First-principles data

GeNi5P [P4/mmm], (001) surface, spin-unpolarized; r²SCAN; surface energy 1.92 J/m²
PdTi3Zn2 [P4mm]; r²SCAN; field gradient Vzz (Pd) -3.09 ×10²¹ V/m²; field gradient's asymmetry (Pd) 0.00; quadrupole coupling size (Pd) 49.3 MHz; highest NQR line (Pd) 14.8 MHz
K2AuAgO4 [Amm2], (010) surface, 10.7 Å film; r²SCAN; surface electron affinity 3.74 eV
Cr2Ta3 [R-3m]; HSE06 (remark: without LO-TO splitting); highest zone-center phonon frequency 286 cm⁻¹